DFT results

Ni3Ag3TeO8 in C2/m by r2SCAN+U -> C46 0.9 GPa